Calculated properties

At the r2SCAN+U level, ZnFeO3 (P-1) shows an electron effective mass for density of states calculations of 8.2 m₀, a NC (300 K) of 5.9e+20 cm⁻³, a ΔE to next CB (same spin) of 1.24 eV, a hole effective mass of 4.1 m₀, a hole DOS mass mdh of 5.4 m₀ and an effective density of states for holes at T = 300 K of 3.1e+20 cm⁻³.